First-principles data

DFT (r2SCAN) gives Sc4Ca3O9 [Amm2, #38] a cell volume (Z = 4) of 777.0 Å³.
DFT (r2SCAN) gives In3Pd4Ca [P4/mmm, #123] a cell volume (Z = 1) of 146.2 Å³.
r2SCAN+U predicts that IrNi3O5 [P-1, #2] has a cell volume of 184.1 Å³, a number of formula units Z of 2 and a volume per atom of 10.23 Å³.
r2SCAN-L gives RhCuS2 [R-3m, #166] a cell volume (hexagonal axes, 12 atoms) of 220.8 Å³.
DFT (r2SCAN) predicts that TiZrAs [I4/mmm, #139] has a cell volume of 212.3 Å³ and a number of formula units Z of 4.
DFT-PBEsol predicts that Mo5Ta [P4/mmm, #123] has a cell volume (Z = 1) of 94.14 Å³.
DFT (r2SCAN) predicts that Na3NdPm2S6 [C2/m] has a cell volume of 580.8 Å³, a number of formula units Z of 2 and a volume per atom of 24.20 Å³.
DFT-PBEsol gives La4CoBi2 [Cmmm] a cell volume of 411.0 Å³ and a number of atoms in the cell of 14.
MACE-MPA-0 (machine-learned potential) gives Al2InScN4 [I-4, #82] a cell volume (16 atoms) of 202.6 Å³.
DFT (r2SCAN) gives In3GaP2Sb2 [C2/m] a cell volume of 374.0 Å³, a number of formula units Z of 2 and a volume per atom of 23.37 Å³.
DFT (r2SCAN) gives half-Heusler CoVSb a cell volume (12 atoms) of 196.3 Å³.
SCAN+rVV10 gives C6At6 [P21/c, #14] a cell volume (24 atoms) of 628.3 Å³ and a volume per atom of 26.18 Å³.
BLYP predicts that forsterite (magnesium orthosilicate) [Pnma, #62] has a cell volume of 304.9 Å³, a number of formula units Z of 4 and a volume per atom of 10.89 Å³.
DFT (r2SCAN) predicts that Ga2In5Hf4 [P2/m, #10] has a cell volume of 227.0 Å³ and a number of formula units Z of 1.
DFT (r2SCAN) gives MnGa3Nb11WO36 [P1] a cell volume (Z = 1) of 613.1 Å³.
DFT (LDA) predicts that ZnAgLiBr4 [I-4, #82] has a cell volume of 355.2 Å³ and a number of formula units Z of 2.
DFT (r2SCAN) gives MnCuGdGe2 [I-4m2, #119] a cell volume of 176.3 Å³ and a number of atoms in the cell of 10.
r2SCAN+rVV10 gives La2TeI2 [R-3m, #166] a cell volume (hexagonal axes, Z = 3) of 581.2 Å³.
DFT (r2SCAN) gives SnHfO4 [Cmmm, #65] a cell volume of 147.6 Å³ and a number of atoms in the cell of 12.
hybrid DFT (HSE06) gives Co4V2Si3Ge [Amm2] a cell volume (20 atoms) of 257.8 Å³ and a volume per atom of 12.89 Å³.
DFT (r2SCAN) gives W3NbLiS8 [P63/mmc, #194] a cell volume of 478.4 Å³ and a number of atoms in the cell of 26.
PET-OMAD-S (machine-learned potential) predicts that strontium hexaboride [Pm-3m, #221] has a cell volume of 72.75 Å³ and a number of formula units Z of 1.
DFT (r2SCAN) gives PdRhFe6 [Cmmm, #65] a cell volume of 204.2 Å³, a number of atoms in the cell of 16 and a volume per atom of 12.76 Å³.
HSE03 predicts that Al3RhMg2 [R-3m, #166] has a cell volume (hexagonal axes) of 300.7 Å³ and a number of formula units Z of 3.
DFT (r2SCAN) gives CdHg2Te2Se [Imm2, #44] a cell volume of 399.0 Å³ and a number of atoms in the cell of 12.
r2SCAN+rVV10 gives CdMg2Cs3Cl9 [P-3m1, #164] a cell volume of 397.5 Å³ and a number of formula units Z of 1.
DFT (r2SCAN) gives Mn5MgSe6 [C2/m, #12] a cell volume of 481.4 Å³ and a number of atoms in the cell of 24.
TPSS predicts that ZrGe2O6 [P-31m] has a cell volume of 97.06 Å³ and a number of formula units Z of 1.
r2SCAN+rVV10 gives WIr2O7 [P-1, #2] a cell volume (Z = 2) of 217.6 Å³.
DFT (r2SCAN) gives β′-molybdenum trioxide [P21/c, #14] a cell volume (32 atoms) of 428.8 Å³.
r2SCAN+rVV10 gives MgNaAs [P4/nmm, #129] a cell volume of 134.9 Å³ and a number of formula units Z of 2.
DFT (r2SCAN) predicts that In3Ga3P5As [P3m1] has a cell volume (12 atoms) of 280.6 Å³ and a volume per atom of 23.38 Å³.